Calculated properties

At the HSE06+D3 level, SbOBr [P4/nmm] (+3% biaxial strain in the (001) plane) shows an out-of-plane strain ε$_{⊥}$ for the (001) orientation of -3.614 %.
At the r²SCAN level, tetragonal Sr$_{2}$Zn$_{3}$Ga$_{4}$Si [P$\bar{4}$m2] ((001)-plane biaxial strain: +0.8%) shows an out-of-plane strain ε$_{⊥}$ for the (001) orientation of -0.519 %.
At the r²SCAN level, tetragonal Zr$_{2}$CuAs$_{4}$ [P$\bar{4}$m2] ((001)-plane biaxial strain: +1.5%) shows an out-of-plane strain ε$_{⊥}$ for the (001) orientation of -2.014 %.